r2SCAN + SOC gives holes in BaCN2 [R-3c] a thermopower S with 1e+18 carriers/cm³ at 900 K of 813 uV/K, a thermopower S with 1e+19 carriers/cm³ at 900 K of 615 uV/K, a thermopower S with 1e+20 carriers/cm³ at 900 K of 416 uV/K and a thermopower S with 1e+21 carriers/cm³ at 900 K of 218 uV/K.

r2SCAN + SOC predicts that hole carriers in NaH<sub>2</sub>AsO<sub>4</sub>·H<sub>2</sub>O [P2<sub>1</sub>/m, No. 11] (remark: The holes are so heavy that they may hop rather than move in bands, which the calculation assumes) has a thermopower S with 1e+18 carriers/cm³ at 900 K of 880 uV/K, a thermopower S with 1e+19 carriers/cm³ at 900 K of 682 uV/K, a thermopower S with 1e+20 carriers/cm³ at 900 K of 483 uV/K and a thermopower S with 1e+21 carriers/cm³ at 900 K of 286 uV/K.

HSE06 + SOC gives holes in La3AuO6 [P2/m] a thermopower S with 1e+18 carriers/cm³ at 900 K of 781 uV/K, a thermopower S with 1e+19 carriers/cm³ at 900 K of 583 uV/K, a thermopower S with 1e+20 carriers/cm³ at 900 K of 384 uV/K and a thermopower S with 1e+21 carriers/cm³ at 900 K of 188 uV/K.

r2SCAN + SOC gives hole carriers in ZnSnSbAs [R3m, No. 160] (remark: The undoped crystal's own electrons and holes change the coefficient by 10 μV/K or more up to 10¹⁹ per cm³ at 300 K, up to 10²⁰ at 600 K and up to 10²⁰ at 900 K, and the second set's often at heavier doping and lower temperature too. Those values, of which some even have their sign reversed, hang on the overlap, and on giving electrons and holes the same relaxation time. r2SCAN can close a real gap. HSE06 gives these bands a gap of 0.24 eV) a thermopower S with 1e+18 carriers/cm³ at 900 K of -58 uV/K, a thermopower S with 1e+19 carriers/cm³ at 900 K of -36 uV/K and a thermopower S with 1e+20 carriers/cm³ at 900 K of 116 uV/K.

HSE06 + SOC gives conduction-band electrons in HfTi<sub>2</sub>Ni<sub>4</sub>As<sub>4</sub> [Pm, No. 6] a thermopower S with 1e+18 carriers/cm³ at 900 K of 2 uV/K, a thermopower S with 1e+19 carriers/cm³ at 900 K of 1 uV/K, a thermopower S with 1e+20 carriers/cm³ at 900 K of -3 uV/K and a thermopower S with 1e+21 carriers/cm³ at 900 K of -36 uV/K.

r2SCAN + SOC predicts that electrons in BaTa2N4 [Cc] has a thermopower S with 1e+18 carriers/cm³ at 900 K of -780 uV/K, a thermopower S with 1e+19 carriers/cm³ at 900 K of -581 uV/K, a thermopower S with 1e+20 carriers/cm³ at 900 K of -383 uV/K and a thermopower S with 1e+21 carriers/cm³ at 900 K of -189 uV/K.

HSE06 + SOC gives conduction-band electrons in Ba<sub>2</sub>Pd(AsO<sub>4</sub>)<sub>2</sub> [C2/m, No. 12] a thermopower S with 1e+18 carriers/cm³ at 900 K of -760 uV/K, a thermopower S with 1e+19 carriers/cm³ at 900 K of -561 uV/K, a thermopower S with 1e+20 carriers/cm³ at 900 K of -362 uV/K and a thermopower S with 1e+21 carriers/cm³ at 900 K of -155 uV/K.

HSE06 + SOC gives holes in CaAlSiN3 [P21] a thermopower S with 1e+18 carriers/cm³ at 900 K of 775 uV/K, a thermopower S with 1e+19 carriers/cm³ at 900 K of 576 uV/K, a thermopower S with 1e+20 carriers/cm³ at 900 K of 379 uV/K and a thermopower S with 1e+21 carriers/cm³ at 900 K of 188 uV/K.

HSE06 + SOC predicts that hole carriers in MgHfO<sub>3</sub> [R3c, No. 161] has a thermopower S with 1e+18 carriers/cm³ at 900 K of 881 uV/K, a thermopower S with 1e+19 carriers/cm³ at 900 K of 683 uV/K, a thermopower S with 1e+20 carriers/cm³ at 900 K of 485 uV/K and a thermopower S with 1e+21 carriers/cm³ at 900 K of 289 uV/K.

r2SCAN + SOC predicts that hole carriers in Ba<sub>2</sub>Ca<sub>2</sub>BiSbS [I4mm, No. 107] (remark: The undoped crystal's own electrons and holes change the coefficient by 10 μV/K or more up to 10¹⁸ per cm³ at 600 K and up to 10¹⁹ at 900 K, and the second set's often at heavier doping and lower temperature too. Those values hang on the gap, and on giving electrons and holes the same relaxation time. r2SCAN usually makes a gap too narrow. HSE06 gives these bands a gap of 0.56 eV) has a thermopower S with 1e+18 carriers/cm³ at 900 K of 23 uV/K, a thermopower S with 1e+19 carriers/cm³ at 900 K of 275 uV/K, a thermopower S with 1e+20 carriers/cm³ at 900 K of 183 uV/K and a thermopower S with 1e+21 carriers/cm³ at 900 K of 57 uV/K.

r2SCAN + SOC predicts that electrons in TiSn2O6 [P42/mnm] has a thermopower S with 1e+18 carriers/cm³ at 900 K of -678 uV/K, a thermopower S with 1e+19 carriers/cm³ at 900 K of -481 uV/K, a thermopower S with 1e+20 carriers/cm³ at 900 K of -288 uV/K and a thermopower S with 1e+21 carriers/cm³ at 900 K of -129 uV/K.

r2SCAN + SOC gives conduction-band electrons in Cs<sub>3</sub>ZnCl<sub>5</sub> [I4/mcm, No. 140] a thermopower S with 1e+18 carriers/cm³ at 900 K of -538 uV/K, a thermopower S with 1e+19 carriers/cm³ at 900 K of -341 uV/K and a thermopower S with 1e+20 carriers/cm³ at 900 K of -158 uV/K.

HSE06 + SOC predicts that conduction-band electrons in NaAsS<sub>2</sub> [P2<sub>1</sub>/c, No. 14] has a thermopower S with 1e+18 carriers/cm³ at 900 K of -621 uV/K, a thermopower S with 1e+19 carriers/cm³ at 900 K of -424 uV/K, a thermopower S with 1e+20 carriers/cm³ at 900 K of -233 uV/K and a thermopower S with 1e+21 carriers/cm³ at 900 K of -85 uV/K.

r2SCAN + SOC predicts that hole carriers in Ba<sub>2</sub>Cu<sub>2</sub>TeSF<sub>2</sub> [P4mm, No. 99] has a thermopower S with 1e+18 carriers/cm³ at 900 K of 686 uV/K, a thermopower S with 1e+19 carriers/cm³ at 900 K of 488 uV/K, a thermopower S with 1e+20 carriers/cm³ at 900 K of 295 uV/K and a thermopower S with 1e+21 carriers/cm³ at 900 K of 129 uV/K.

HSE06 + SOC predicts that hole carriers in Ca<sub>2</sub>(CN<sub>2</sub>)F<sub>2</sub> [P-3m1, No. 164] (remark: The holes are so heavy that they may hop rather than move in bands, which the calculation assumes) has a thermopower S with 1e+18 carriers/cm³ at 900 K of 874 uV/K, a thermopower S with 1e+19 carriers/cm³ at 900 K of 675 uV/K, a thermopower S with 1e+20 carriers/cm³ at 900 K of 477 uV/K and a thermopower S with 1e+21 carriers/cm³ at 900 K of 278 uV/K.

r2SCAN + SOC gives hole carriers in BiGeTe<sub>3</sub> [C2/m, No. 12] (remark: The undoped crystal's own electrons and holes change the coefficient by 10 μV/K or more up to 10²⁰ per cm³ at 300 K, up to 10²¹ at 600 K and up to 10²¹ at 900 K, and the second set's often at heavier doping and lower temperature too. Those values, of which some even have their sign reversed, hang on the overlap, and on giving electrons and holes the same relaxation time. r2SCAN can close a real gap. HSE06 gives these bands no gap) a thermopower S with 1e+21 carriers/cm³ at 900 K of 73 uV/K.

r2SCAN + SOC predicts that conduction-band electrons in LiN<sub>3</sub> [C2/m, No. 12] has a thermopower S with 1e+18 carriers/cm³ at 900 K of -800 uV/K, a thermopower S with 1e+19 carriers/cm³ at 900 K of -602 uV/K, a thermopower S with 1e+20 carriers/cm³ at 900 K of -406 uV/K and a thermopower S with 1e+21 carriers/cm³ at 900 K of -224 uV/K.

r2SCAN + SOC gives hole carriers in Ba<sub>2</sub>TiSe<sub>2</sub>S<sub>2</sub> [I4/mmm, No. 139] (remark: The undoped crystal's own electrons and holes change the coefficient by 10 μV/K or more up to 10²⁰ per cm³ at 300 K, up to 10²⁰ at 600 K and up to 10²¹ at 900 K, and the second set's often at heavier doping and lower temperature too. Those values, of which some even have their sign reversed, hang on the overlap, and on giving electrons and holes the same relaxation time. r2SCAN can close a real gap. HSE06 gives these bands a gap of 0.36 eV) a thermopower S with 1e+18 carriers/cm³ at 900 K of -37 uV/K, a thermopower S with 1e+19 carriers/cm³ at 900 K of -32 uV/K, a thermopower S with 1e+20 carriers/cm³ at 900 K of 19 uV/K and a thermopower S with 1e+21 carriers/cm³ at 900 K of 146 uV/K.

HSE06 + SOC gives hole carriers in RbTl(SO<sub>4</sub>)<sub>2</sub> [R32, No. 155] a thermopower S with 1e+18 carriers/cm³ at 900 K of 830 uV/K, a thermopower S with 1e+19 carriers/cm³ at 900 K of 632 uV/K, a thermopower S with 1e+20 carriers/cm³ at 900 K of 434 uV/K and a thermopower S with 1e+21 carriers/cm³ at 900 K of 239 uV/K.

HSE06 + SOC gives holes in Ga4Se3S [P63mc] a thermopower S with 1e+18 carriers/cm³ at 900 K of 592 uV/K, a thermopower S with 1e+19 carriers/cm³ at 900 K of 394 uV/K and a thermopower S with 1e+20 carriers/cm³ at 900 K of 197 uV/K.

HSE06 + SOC predicts that conduction-band electrons in alpha-AuSe has a thermopower S with 1e+18 carriers/cm³ at 900 K of -26 uV/K, a thermopower S with 1e+19 carriers/cm³ at 900 K of -26 uV/K, a thermopower S with 1e+20 carriers/cm³ at 900 K of -33 uV/K and a thermopower S with 1e+21 carriers/cm³ at 900 K of -58 uV/K.

HSE06 predicts that conduction-band electrons in A-type Pr<sub>2</sub>O<sub>3</sub> [P-3m1, No. 164] has a thermopower S with 1e+18 carriers/cm³ at 900 K of -701 uV/K, a thermopower S with 1e+19 carriers/cm³ at 900 K of -503 uV/K, a thermopower S with 1e+20 carriers/cm³ at 900 K of -311 uV/K and a thermopower S with 1e+21 carriers/cm³ at 900 K of -158 uV/K.

HSE06 + SOC gives conduction-band electrons in ordered MgSe<sub>0.2</sub>S<sub>0.8</sub> [I4/mmm, No. 139] a thermopower S with 1e+18 carriers/cm³ at 900 K of -588 uV/K, a thermopower S with 1e+19 carriers/cm³ at 900 K of -391 uV/K, a thermopower S with 1e+20 carriers/cm³ at 900 K of -202 uV/K and a thermopower S with 1e+21 carriers/cm³ at 900 K of -66 uV/K.

r2SCAN + SOC gives conduction-band electrons in C<sub>12</sub>H<sub>14</sub>O<sub>16</sub>Zn<sub>3</sub> [P-1, No. 2] (remark: The electrons are so heavy that they may hop rather than move in bands, which the calculation assumes) a thermopower S with 1e+18 carriers/cm³ at 900 K of -801 uV/K, a thermopower S with 1e+19 carriers/cm³ at 900 K of -603 uV/K, a thermopower S with 1e+20 carriers/cm³ at 900 K of -404 uV/K and a thermopower S with 1e+21 carriers/cm³ at 900 K of -204 uV/K.

r2SCAN + SOC predicts that conduction-band electrons in MgZrN<sub>2</sub> [I4<sub>1</sub>/amd, No. 141] (remark: The undoped crystal's own electrons and holes change the coefficient by 10 μV/K or more up to 10¹⁸ per cm³ at 900 K, and the second set's often at heavier doping and lower temperature too. Those values hang on the gap, and on giving electrons and holes the same relaxation time. r2SCAN usually makes a gap too narrow. HSE06 gives these bands a gap of 1.57 eV) has a thermopower S with 1e+18 carriers/cm³ at 900 K of -504 uV/K, a thermopower S with 1e+19 carriers/cm³ at 900 K of -321 uV/K and a thermopower S with 1e+20 carriers/cm³ at 900 K of -144 uV/K.

HSE06 + SOC predicts that hole carriers in CoPSe [P2<sub>1</sub>/c, No. 14] has a thermopower S with 1e+18 carriers/cm³ at 900 K of 489 uV/K, a thermopower S with 1e+19 carriers/cm³ at 900 K of 376 uV/K, a thermopower S with 1e+20 carriers/cm³ at 900 K of 191 uV/K and a thermopower S with 1e+21 carriers/cm³ at 900 K of 63 uV/K.

r2SCAN + SOC gives hole carriers in ordered Ga<sub>0.5</sub>Al<sub>0.5</sub>F<sub>3</sub> [R-3, No. 148] (remark: The holes are so heavy that they may hop rather than move in bands, which the calculation assumes) a thermopower S with 1e+18 carriers/cm³ at 900 K of 926 uV/K, a thermopower S with 1e+19 carriers/cm³ at 900 K of 728 uV/K, a thermopower S with 1e+20 carriers/cm³ at 900 K of 529 uV/K and a thermopower S with 1e+21 carriers/cm³ at 900 K of 331 uV/K.

HSE06 + SOC predicts that hole carriers in Ga(SO<sub>4</sub>)F [C2/c, No. 15] has a thermopower S with 1e+18 carriers/cm³ at 900 K of 795 uV/K, a thermopower S with 1e+19 carriers/cm³ at 900 K of 597 uV/K, a thermopower S with 1e+20 carriers/cm³ at 900 K of 400 uV/K and a thermopower S with 1e+21 carriers/cm³ at 900 K of 212 uV/K.

r2SCAN + SOC gives conduction-band electrons in Ag<sub>2</sub>CdSnSe<sub>4</sub> [I-42m, No. 121] (remark: The undoped crystal's own electrons and holes change the coefficient by 10 μV/K or more up to 10¹⁸ per cm³ at 600 K and up to 10¹⁹ at 900 K, and the second set's often at heavier doping and lower temperature too. Those values hang on the gap, and on giving electrons and holes the same relaxation time. r2SCAN usually makes a gap too narrow. HSE06 gives these bands a gap of 0.65 eV) a thermopower S with 1e+18 carriers/cm³ at 900 K of -87 uV/K and a thermopower S with 1e+19 carriers/cm³ at 900 K of -111 uV/K.

r2SCAN + SOC gives electrons in Ba2Sr2Bi2S [I4/mmm] (remark: The undoped crystal's own electrons and holes change the coefficient by 10 μV/K or more up to 10¹⁸ per cm³ at 600 K and up to 10¹⁹ at 900 K, and the second set's often at heavier doping and lower temperature too. Those values hang on the gap, and on giving electrons and holes the same relaxation time. r2SCAN usually makes a gap too narrow) a thermopower S with 1e+18 carriers/cm³ at 900 K of -118 uV/K, a thermopower S with 1e+19 carriers/cm³ at 900 K of -279 uV/K, a thermopower S with 1e+20 carriers/cm³ at 900 K of -154 uV/K and a thermopower S with 1e+21 carriers/cm³ at 900 K of -85 uV/K.

HSE06 + SOC gives hole carriers in SrGa<sub>2</sub>S<sub>4</sub> [Cccm, No. 66] a thermopower S with 1e+18 carriers/cm³ at 900 K of 743 uV/K, a thermopower S with 1e+19 carriers/cm³ at 900 K of 545 uV/K, a thermopower S with 1e+20 carriers/cm³ at 900 K of 347 uV/K and a thermopower S with 1e+21 carriers/cm³ at 900 K of 154 uV/K.

r2SCAN + SOC predicts that electrons in Bi3AsTe6 [R3m] (remark: The undoped crystal's own electrons and holes change the coefficient by 10 μV/K or more up to 10¹⁹ per cm³ at 300 K, up to 10¹⁹ at 600 K and up to 10²⁰ at 900 K, and the second set's often at heavier doping and lower temperature too. Those values, of which some even have their sign reversed, hang on the gap, and on giving electrons and holes the same relaxation time. r2SCAN usually makes a gap too narrow. HSE06 gives these bands a gap of 0.07 eV) has a thermopower S with 1e+20 carriers/cm³ at 900 K of -106 uV/K.